Crystal & Space group & Theory & Remark & Result \\
\hline
WMoO5 & P21/c & r2SCAN+rVV10 & - & unit cell volume 320.9 Å³; number of formula units Z 4 \\
ordered Sc$_{0.625}$Ga$_{0.375}$N & P2/m & hybrid DFT (HSE06) & - & unit cell volume (16 atoms) 170.4 Å³ \\
ordered MnS$_{0.5}$Te$_{0.5}$ & R-3m & PET-OMat-S (machine-learned potential) & not the ground state & unit cell volume (hexagonal axes, 12 atoms) 228.9 Å³ \\
Tl$_{2}$Ga$_{2}$Se$_{3}$Te & R3m & SevenNet-l3i5+D3(BJ) (machine-learned potential) & - & unit cell volume (hexagonal axes) 736.8 Å³; number of atoms in the cell 24; volume per atom 30.70 Å³ \\